Calculated properties

Au₃CuCl₄ (space group I-42m, #121) by PET-OMat-S (machine-learned potential) => lowest ω_opt(Γ) (< 0 if imaginary) -80.46 cm⁻¹